Computed values

Compound & Space group & System & Theory & Calculated electronic band gap [eV] & experiment \\
\hline
KTlO$_{2}$ & P-3m1 & on the lattice of KInO2 & DFT-r2SCAN & 1.58 & - \\
Li$_{2}$Mg$_{2}$Hf$_{3}$N$_{6}$ & R-3m & - & DFT-HSE06 & 2.41 & - \\
GaV$_{2}$Te$_{4}$ & C2/m & - & DFT-HSE06 & 0.00 & - \\
Sr$_{2}$SbCl & I4$_{1}$/amd & - & DD-RSH-CAM with spin-orbit coupling & 1.82 & - \\
Na$_{2}$SrPbCl$_{6}$ & R3 & - & DFT-HSE06 & 5.30 & - \\
Fe$_{5}$CoPt$_{4}$ & Pmmm & - & DFT-HSE06 & 0.00 & - \\
Co$_{7}$NiSi$_{16}$ & Fm-3m & - & DFT-r2SCAN & 0.00 & - \\
Sr$_{2}$AuAs & R3m & - & DFT-HSE06 & 0.76 & - \\
D022 NbAl$_{3}$ & I4/mmm & - & DFT-HSE06 & 0.00 & NbAl3 (phase not stated): band gap 0 eV (metallic, no gap) \\
SrSiVBiO$_{8}$ & P3 & - & evGW@r2SCAN & 3.76 & - \\
CsBe$_{4}$As$_{3}$ & P4/mmm & - & G0W0 with spin-orbit coupling & 1.40 & - \\
Ca$_{2}$BaTe$_{3}$ & P-3m1 & on the lattice of Ca2PbTe3 & mTASK & 2.77 & - \\
ordered In$_{0.5}$Ga$_{0.25}$Al$_{0.25}$Se & C2 & +1.5% biaxial strain in the (001) plane & DFT (LDA) & 0.93 & - \\
RbLaHgS$_{3}$ & Cmcm & - & DFT-HSE06 & 2.79 & - \\
V$_{11}$Ru(001) & Immm & 12.5 Å film & DFT-r2SCAN & 0.00 & - \\
MgBe$_{7}$Te$_{8}$ & Cmc2$_{1}$ & - & DFT-HSE06 & 2.98 & - \\
ZnTa$_{4}$S$_{8}$ & F-43m & - & DFT-r2SCAN & 0.28 & - \\
HfTiO4 & P-421m & - & DFT-HSE06 & 3.94 & HfTiO4 (orthorhombic, Pbcn): optical gap 3.42 eV (film, annealed, indirect allowed transition, XPS Hf:Ti 0.38:0.62, optical absorption) \\
Bi$_{2}$MoO$_{6}$ & Cmce & - & DFT-r2SCAN & 0.45 & Bi2MoO6 (Pca21): band gap 2.7 eV (approximate value) \\
Ag$_{2}$SnBiTe$_{4}$ & P2/m & - & DFT-r2SCAN & 0.00 & - \\
BaCd2O3 & Pmmn & - & DFT-HSE06 & 1.81 & - \\
Ca$_{2}$PtP$_{2}$ & C2/m & - & DFT-HSE06 & 0.00 & - \\
Ag$_{6}$AuSn & Pmm2 & - & DFT-r2SCAN & 0.00 & - \\
BaCa$_{6}$Mg$_{6}$ & Immm & - & DFT-r2SCAN & 0.00 & - \\